Computed values

| compound | space group | method | remark | result |
|---|---|---|---|---|
| cubic Ni3Li | Pm-3m | r2SCAN | - | total spin moment 1.63 μB/formula unit |
| monoclinic Al3Mn8LiB8 | P2/m | r2SCAN | - | magnetic moment 0.00 μB per formula unit |
| orthorhombic In3Sr2Ba3 | Immm | r2SCAN | - | net moment 0.00 μB/formula unit |
| rhombohedral Bi5Se8 | R-3m | r2SCAN+rVV10 | the magnetic order is undecided | net magnetic moment 0.31 μB per formula unit |
| KBaVO4 | P-3m1 | r2SCAN | - | total spin moment 0.00 μB/formula unit |
| wolframite WNiO4 | - | r2SCAN+U | - | magnetic moment per formula unit 0.00 μB |
| orthorhombic Ni4FeY | Cmmm | r2SCAN | - | net moment per formula unit 4.35 μB |
| cubic VBa2Cl6 | Fm-3m | PBE | - | net magnetic moment 0.00 μB/formula unit |
| rhombohedral CrSc3O6 | R-3 | AM05 | - | magnetic moment per formula unit 3.0 μB |
| monoclinic AlAg2Co3 | C2/m | SOGGA | another spin order may be lower | net moment 4.57 μB per formula unit |
| monoclinic Zr2LiN3 | C2/m | PBEsol | - | total magnetic moment 0.00 μB per formula unit |
| rhombohedral TiRb2KCl6 | R-3 | PBEsol | another spin order may be lower | net moment per formula unit 1.0 μB |
| orthorhombic NiCeC2 | Amm2 | RPBE | in its own antiferromagnetic order | magnetic moment 0.00 μB per formula unit |
| hexagonal WTaN2 | P-6m2 | r2SCAN | - | magnetic moment per formula unit 0.00 μB |
| tetragonal SbTiO3 | P4mm | rSCAN | another spin order may be lower | magnetic moment per formula unit 0.89 μB |
| SrGa2As2 | R-3m | r2SCAN+rVV10 | - | net moment 0.00 μB/formula unit |